Calculated properties

At the r2SCAN level, cubic Rb₂Sr₂(CO₃)₃ in I2₁3, No. 199 shows a static dielectric constant ε0 of 7.7.
At the PBEsol level, monoclinic Zn₄TaPN₆ in Cm, No. 8 shows a static dielectric constant ε0 of 12.0.
According to r2SCAN, tetragonal LiNdTiO₄ in P4/nmm, No. 129 has a static dielectric constant ε0 of 22.0.
At the r2SCAN+D3(BJ)-ATM level, monoclinic Mg₃Zn₃GeO₈ in C2/m, No. 12 shows a static dielectric constant ε0 of 11.9.